Calculated properties

Co2NiGa8 [Cmmm]
functional: r²SCAN
reflectance (450 nm): 49 %
reflectance (550 nm): 45 %
reflectance (633 nm): 49 %
reflectance (650 nm): 50 %